compound  space group  method  remark  result
Ca2 Hf1 O4  Pbam, #55  r2SCAN  -  unit cell volume 183.4 Å³; number of atoms in the cell 14
A15 Mo3Al  Pm-3n  r2SCAN  -  unit cell volume 121.2 Å³; number of atoms in the cell 8; volume per atom 15.16 Å³
As1 P1 Se4 Y6  C2/m, #12  PBEsol  -  unit cell volume 552.5 Å³; number of formula units Z 2
Al1 Co1 Sc1  R-3m, #166  r2SCAN  -  unit cell volume (hexagonal axes, Z = 18) 848.3 Å³; volume per atom 15.71 Å³
Si3 Sn1  P3, #143  GFN1-xTB (tight binding)  -  unit cell volume 288.6 Å³; number of formula units Z 3
rhombohedral LaFeO3  R-3c, #167  PBEsol  doubtful  unit cell volume (hexagonal axes) 334.5 Å³; number of formula units Z 6
Ge1 O1 S4 V3  P-6m2, #187  CHGNet 0.3.0 (machine-learned potential)  -  unit cell volume 157.4 Å³; number of formula units Z 1
CaMgGe2  Pnma  r2SCAN  -  unit cell volume 371.0 Å³; number of atoms in the cell 16; volume per atom 23.19 Å³
LaCuZnGa2  I-4m2  PET-OMat-S (machine-learned potential)  -  unit cell volume 193.2 Å³; number of formula units Z 2; volume per atom 19.32 Å³
Ca2 O6 Sn1 Ti1  Amm2, #38  PBE  -  unit cell volume (Z = 2) 279.1 Å³
Br2 Cl2 Zr1  P2/c, #13  r2SCAN+D3(BJ)  -  unit cell volume (10 atoms) 303.6 Å³
Cr2 H5 Mn3  I4/mmm, #139  r2SCAN  -  unit cell volume 141.6 Å³; number of formula units Z 2